Calculated properties

Within PET-OMat-S (machine-learned potential), tetragonal BaLa2MgS5 (I4/mcm) is found to have a formation energy of -2.01 eV per atom.
Within optB88-vdW, monoclinic Ba6SbB3S12 (P2_1/c) is found to have a formation energy of -1.57 eV per atom.
Within r²SCAN, BaRh5Si3 (Cmcm) is found to have a formation energy of -0.74 eV per atom.
tetragonal Ti5CoRh4 (P4/mmm) was studied in r²SCAN, where its formation energy equals -0.72 eV per atom.
rhombohedral BaAu6Ge (R-3m) was studied in r²SCAN, where its formation energy equals -0.32 eV per atom.
Cu2Ge2Te3 (Imm2) was studied in r2SCAN+rVV10, where its formation energy equals -0.06 eV per atom.
Within r2SCAN+U+rVV10, monoclinic Fe2TcI8 (C2/m) is found to have a formation energy of -0.26 eV per atom.
orthorhombic Bi2CuS4 (Pnma) was studied in r2SCAN+rVV10, where its formation energy equals -0.28 eV per atom.